Calculated properties

Q: What does DFT-HSE06 give for double perovskite Ba2ScSbO6?
A: The magnetic moment per formula unit is 0.00 μB.

Task: estimate the DFT-r2SCAN result for Mg32MnRh31Si32 (Cm) (remark: the magnetic order is undecided).
Answer: total magnetic moment 3.01 μB per formula unit

Task: estimate the DFT-r2SCAN result for Sc2Ni3Si5 (Ibam).
Answer: net moment per formula unit 0.00 μB

Task: estimate the DFT-PBE result for K2TeCl4 (P4/mmm, no. 123).
Answer: magnetic moment per formula unit 0.00 μB

Q: What does DFT-r2SCAN give for Ti6GaC4 (Cmcm, no. 63)?
A: The total magnetic moment per formula unit is 0.00 μ_B.

Q: What does r²SCAN+U give for Ca3CuOsO6 (R-3c)?
A: The magnetic moment is 0.00 μB per formula unit.

Task: estimate the DFT-r2SCAN result for Na2Tl5Ag3Mg2Hg2S14 (P21, no. 4).
Answer: total magnetic moment per formula unit 0.00 μB

Q: What does TASK give for CrIr4Rh2Pd (P-4m2, no. 115) (remark: doubtful)?
A: The total magnetic moment is 0.16 μB/formula unit.

Task: estimate the DFT-r2SCAN result for LaMg8 (I4/mmm).
Answer: net moment 0.00 μB/formula unit

Task: estimate the DFT-r2SCAN result for HfIr2B2 (Cc, no. 9).
Answer: total magnetic moment per formula unit 0.00 μB

Task: estimate the rev-vdW-DF2 result for berthierite (FeSb2S4).
Answer: total spin moment 0.00 μB per formula unit

Task: estimate the DFT-r2SCAN result for BaPa4O10 (R-3m, no. 166).
Answer: magnetic moment per formula unit 2.00 μB

Task: estimate the DFT-PBE result for Gd3Ni2 (C2/m).
Answer: magnetic moment per formula unit 7.64 μB

Task: estimate the r²SCAN+SOC result for KRbCrH5 (Pmmm, no. 47) (remark: not the ground state).
Answer: magnetic moment per formula unit 3.00 μB

Task: estimate the r²SCAN+rVV10 result for Ni3Sb2S2 (R-3m, no. 166).
Answer: total magnetic moment per formula unit 0.00 μ_B

Q: What does DFT-r2SCAN give for Sc6RuCo (I4/mmm)?
A: The total spin moment is 3.25 μB/formula unit.

Task: estimate the r²SCANh result for Mg15Hf16OsN32 (P-4m2, no. 115).
Answer: total magnetic moment per formula unit 0.00 μB

Task: estimate the PBEsol+SOC result for Rb3OsSe4 (I4/mmm, no. 139) (remark: another spin order may be lower).
Answer: total spin moment 0.79 μB per formula unit

Q: What does DFT-PBE give for LiNi4Ga (Amm2, no. 38)?
A: The magnetic moment is 0.00 μB per formula unit.

Q: What does DFT-r2SCAN give for Pt3Sb (Pm-3m, no. 221)?
A: The magnetic moment is 0.00 μB/formula unit.

Task: estimate the DFT-r2SCAN result for Cr2TiSe4 (C2/m, no. 12).
Answer: net moment per formula unit 8.00 μB

Q: What does r²SCAN+rVV10 give for La2ZnSb (Fm-3m, no. 225)?
A: The net moment is 0.00 μB/formula unit.

Q: What does DFT-PBE give for pyrite cobalt disulfide?
A: The net magnetic moment is 1.00 μB per formula unit.

Task: estimate the DFT-r2SCAN result for Ta2NiP (Pnma).
Answer: magnetic moment 0.00 μB per formula unit